First-principles data

ordered Sr0.5Ca0.5WO4 (I-4, no. 82)
functional: GAM
conventional cell volume: 350.3 Å³
number of atoms in the cell: 24

RuNiAg2 (P4/mmm, no. 123)
functional: DFT (PBE)
conventional cell volume (4 atoms): 60.28 Å³
volume per atom: 15.07 Å³